Calculated properties

- Y5Sn3 (P6_3/mcm, No. 193), elements: metals: r²SCAN (remark: another defect is cheaper) lowest antisite pair formation energy 4.34 eV
- NaHoTe2 (R-3m), elements: metals: r2SCAN+rVV10 lowest antisite pair formation energy 1.11 eV
- FeCo4Ga (C2/m, No. 12): r²SCAN lowest antisite pair formation energy 0.01 eV
- LaSc3Se6 (P21/m): r2SCAN+rVV10 lowest antisite pair formation energy 0.97 eV
- alpha-ZrSi (Pnma, No. 62), elements: metals: r²SCAN lowest antisite pair formation energy 5.68 eV